Nb<sub>9</sub>Bi<sub>2</sub>O<sub>7</sub> in I4mm, gap: HSE06
functional: Meep, on r²SCAN
mask's difference in best focus between two pitches: 9.2 nm
contrast of the mask's dense lines: 93.9 %